According to r2SCAN, NbRuIrZn (F4̄3m, cubic) has a Nb 4d contribution to N(E_F) in states per eV per Nb atom of 0.057, a Ru 4d contribution to N(E_F) in states per eV per Ru atom of 0.084, an Ir 5d contribution to N(E_F) in states per eV per Ir atom of 0.067 and a Zn 3d contribution to N(E_F) in states per eV per Zn atom of 0.002. At the r2SCAN level, Sc₂NiRu₅B₂ (P4/mbm, tetragonal) shows an unscreened Drude plasma energy of 3.42 eV, a lowest principal unscreened plasma frequency of 2.38 eV, a lowest volume plasmon energy E_p of 21.26 eV, a plasmonic quality factor −ε_1/ε_2 at 633 nm of 0.58, a total solar absorptance of an opaque surface of 36 % and a visible light transmittance of a 10 nm film of 24 %. At the r2SCAN+rVV10 level, C2H2O4·2H2O (P21/c) shows an electron DOS mass m_de of 8.1 m_e, an effective density of states in the conduction band at 300 K of 5.8e+20 cm⁻³, an energy separation to the next conduction band of 0.00 eV, a m_h of 8.2 m_e, a m*_DOS,h of 16 m_e and an effective DOS N_v (T = 300 K) of 1.6e+21 cm⁻³. According to r2SCAN, ScWN₃ (P2₁/m, monoclinic) has an atomic volume of 13.5 Å3/atom. According to rVV10, Heusler TiRu2Al (Fm-3m) has a calculated band-gap energy of 0.00 eV. At the r2SCAN level, Sr3MgRe2N6 (P-3m1) shows a m_e* in the ab plane of 0.94 m_e and an electron effective mass along [001] of 0.88 m_e. According to HSE06, ZrVAg (P4/nmm) (at 5 GPa) has an average DOS within approximately ±0.2 eV of the Fermi level of 0.597 states/eV per atom. At the r2SCAN level, RbH2PO4·H2O (P21/c) shows an E above hull of 5 meV per atom, a cohesive energy of the solid of 4.22 eV per atom and a density of 2.62 g/cm³. At the r2SCAN+rVV10 level, a (001) slab of BaSe₃ (P4̄2₁m, tetragonal) (terminated by 2 Se, with Se beneath) shows a surface energy per unit area of 0.60 J/m². At the r2SCAN+U level, MgFe₂NbO₆ (P1, triclinic) shows an electron DOS mass m_de of 8.8 m_e, an effective density of states in the conduction band at 300 K of 6.6e+20 cm⁻³, a spacing of the two lowest conduction bands in the spin channel of the CBM of 0.01 eV, an energy distance to the bottom of the conduction band of opposite spin of 0.84 eV, a m*_DOS,h of 22 m_e and an effective DOS N_v (T = 300 K) of 2.6e+21 cm⁻³. According to r2SCAN, Mg3IrAg (Cmcm) has an interband ε_2 at 0.5 eV of 96, an interband ε_2 at 0.75 eV of 58, an interband ε_2 at 1 eV of 35, an interband ε_2 at 1.25 eV of 26, an interband ε_2 at 1.5 eV of 17 and an interband ε_2 at 2 eV of 12. At the r2SCAN level, Ag₂Zn₄Ga (C2/m, monoclinic) shows an interband ε_2 at 3 eV of 13 and an interband ε_2 at 5 eV of 2.9.